| crystal | symmetry | functional | result |
|---|---|---|---|
| Fe₂Co₃PtNi₂ | Pmm2, #25 | MACE-MPA-0 (machine-learned potential) | volume of the conventional unit cell (Z = 1) 95.82 Å³; volume per atom 11.98 Å³ |
| SrGe₂ | P6/mmm, #191 | r2SCAN | conventional cell volume 76.94 Å³; number of atoms in the cell 3; volume per atom 25.65 Å³ |
| ilmenite-type MgSnO₃ | R3̄, #148 | HSE06 | unit cell volume (hexagonal axes) 337.5 Å³; number of formula units Z 6; volume per atom 11.25 Å³ |
| Pd₂Cu₃ | R3̄m, #166 | PET-OMat-S (machine-learned potential) | unit-cell volume (hexagonal axes, Z = 3) 200.9 Å³ |
| HoReB₄ | Pbam, #55 | r2SCAN | unit cell volume 245.8 Å³; number of formula units Z 4 |
| Ru | Fm3̄m, #225 | PBE | unit-cell volume (4 atoms) 55.43 Å³ |
| SrNiCu₂ | R3m, #160 | LDA | conventional cell volume (hexagonal axes) 213.7 Å³; number of formula units Z 3; volume per atom 17.81 Å³ |
| BaCuSeF | P4/nmm | vdW-DF2 | cell volume V 181.0 Å³; number of atoms in the cell 8 |
| LaYSiS₅ | P2₁2₁2₁, #19 | r2SCAN+rVV10 | volume of the conventional unit cell (32 atoms) 767.0 Å³; volume per atom 23.97 Å³ |
| GdMnAu₂ | R3̄m, #166 | r2SCAN | unit-cell volume (hexagonal axes) 252.0 Å³; number of formula units Z 3 |
| Mg₂InN | P6₃/mmc, #194 | r2SCAN | unit-cell volume 135.4 Å³; number of formula units Z 2; volume per atom 16.93 Å³ |
| Ba₃HfZrO₇ | Cmcm, #63 | r2SCAN | volume of the conventional unit cell 763.3 Å³; number of formula units Z 4 |
| Co₂(PO₄)F | P1̄, #2 | r2SCAN+U | unit cell volume 196.3 Å³; number of formula units Z 2 |
| InAlBi₂ | I4̄2d, #122 | r2SCAN+rVV10 | unit cell volume 554.9 Å³; number of formula units Z 4 |
| AlAsSe₃ | C2/m, #12 | MACE-MPA-0+D3(BJ) (machine-learned potential) | volume of the conventional unit cell 514.5 Å³; number of atoms in the cell 20 |
| ZrS3 | P21/m | LDA | unit cell volume (Z = 2) 155.7 Å³; volume per atom 19.47 Å³ |